First-principles data

At the r²SCAN+D3(BJ) level, orthorhombic ordered MgSe0.25Te0.75 in Pmm2 shows a volume of the unit cell of 248.8 Å³ and a number of atoms in the cell of 8.